tetragonal CsTlCdTiO<sub>4</sub> (I-4, tetragonal)
functional: r2SCAN
cell volume V (Z = 2): 305.3 Å³
volume per atom: 19.08 Å³

rhombohedral FrPbF<sub>3</sub> (R3c, rhombohedral)
functional: r2SCAN
cell volume V (hexagonal axes, Z = 6): 681.0 Å³

tetragonal Mn<sub>6</sub>PtAu<sub>2</sub> (I4/mmm, tetragonal)
functional: r2SCAN
cell volume (18 atoms): 276.1 Å³

monoclinic Li<sub>3</sub>AuH<sub>4</sub>O<sub>4</sub> (Cm, monoclinic)
functional: SevenNet-l3i5 (machine-learned potential)
volume of the conventional unit cell: 229.2 Å³
number of atoms in the cell: 24

Cd8Se4TeS3 (R3m)
functional: PET-OMAD-S (machine-learned potential)
unit cell volume (hexagonal axes): 1321 Å³
number of formula units Z: 3

rhombohedral SrMg<sub>2</sub>Sb<sub>2</sub>O<sub>8</sub> (R-3, rhombohedral)
functional: PET-MAD-S 1.6 (machine-learned potential)
conventional cell volume (hexagonal axes, 39 atoms): 520.1 Å³

rhombohedral SrPtAl<sub>2</sub> (R-3m, rhombohedral)
functional: BEEF-vdW
conventional cell volume (hexagonal axes, 12 atoms): 281.3 Å³

orthorhombic Mn<sub>2</sub>P<sub>3</sub> (Pcca, orthorhombic)
functional: r2SCAN
unit-cell volume (20 atoms): 261.4 Å³
volume per atom: 13.07 Å³